Q: What does r2SCAN+rVV10 give for cesium cobalt chromium sulfide (Cs2CoCrS4) (Fddd)?
A: The volume of the conventional unit cell is 1811 Å³ and the number of formula units Z is 8.

Q: What does HSE06 give for FeSbO4 (Cmmm)?
A: The volume of the conventional unit cell is 132.5 Å³, the number of atoms in the cell is 12 and the volume per atom is 11.04 Å³.